formula & space group & theory & remark & result \\
\hline
orthorhombic Al$_4$AsP$_3$ & Amm2, no. 38 & r2SCAN+rVV10 & - & net magnetic moment 0.00 μB/formula unit \\
trigonal CuCo$_2$O$_3$ & P3m1, no. 156 & HSE & - & magnetic moment per formula unit 0.00 μB \\
tetragonal MnPbAl$_2$ & I4/mmm, no. 139 & r²SCAN & another spin order may be lower & total magnetic moment 3.74 μB/formula unit \\
rock-salt niobium carbide & - & r2SCAN+rVV10 & - & magnetic moment 0.00 μB per formula unit \\
Tl8PbSnTe6 & I4/m & r2SCAN+rVV10 & - & total magnetization 0.00 μB per formula unit \\
ScMnNi2 & Fm-3m & r²SCAN & - & total spin moment 5.05 μB per formula unit \\
YMnCoGe2 & I-4m2 & LDA & other calculations of this phase find no net moment & net magnetic moment 2.06 μB/formula unit \\
rhombohedral stannum indium sulfide & R3m, no. 160 & r2SCAN+rVV10 & - & magnetic moment per formula unit 0.00 μB \\
tetragonal Ni$_2$SeS & P$\bar{4}$m2, no. 115 & r²SCAN & - & magnetic moment 0.00 μB/formula unit \\
ReTe2 & P-3m1 & GGA-PBEsol & another spin order may be lower & total magnetic moment per formula unit 1.03 μB \\
tetragonal YTiPd & P4/nmm, no. 129 & r²SCAN & - & net moment 0.00 μB/formula unit \\
tetragonal Ta$_5$VW$_2$ & I4/mmm, no. 139 & r²SCAN & - & magnetic moment per formula unit 0.00 μB \\
rhombohedral NaMgScTeSe$_2$ & R$\bar{3}$m, no. 166 & r²SCAN & - & total magnetic moment 0.00 μB per formula unit \\
monoclinic LaAcCu$_4$ & C2/m, no. 12 & r²SCAN & - & magnetic moment 0.00 μB/formula unit \\
Mn2Ni4AlSi & P4/mmm & r²SCAN & - & magnetic moment 9.31 μB/formula unit \\
cubic yttrium platinum bismuthide & F$\bar{4}$3m, no. 216 & r²SCAN & - & net moment 0.00 μB/formula unit \\
tetragonal TiTaCoSi$_2$ & I$\bar{4}$m2, no. 119 & GGA-PBEsol & another spin order may be lower & total magnetization 1.70 μB per formula unit \\
monoclinic KUO(PO$_4$) & C2/c, no. 15 & r2SCAN+U & - & magnetic moment 0.00 μB/formula unit \\
LuScN2 & R-3m & r²SCAN & - & total spin moment 0.00 μB/formula unit \\
tetragonal PaAsO & P4/nmm, no. 129 & r²SCAN & - & total magnetic moment 0.00 μB/formula unit \\
tetragonal Zn$_2$Cr$_2$SiO$_7$ & P$\bar{4}$2$_1$m, no. 113 & r²SCAN & - & magnetic moment per formula unit 0.00 μB \\
cubic ReBe$_2$ & Fd$\bar{3}$m, no. 227 & GGA-PBEsol & - & net moment per formula unit 0.00 μB \\
rhombohedral Ge$_2$SbTe$_2$I$_3$ & R3m, no. 160 & r2SCAN+rVV10 & - & net moment per formula unit 0.00 μB \\
tetragonal (NH$_4$)$_8$(ClO$_4$)(IO$_4$)$_7$ & P$\bar{4}$, no. 81 & HSE06+D3 & - & total magnetization 0.00 μB per formula unit \\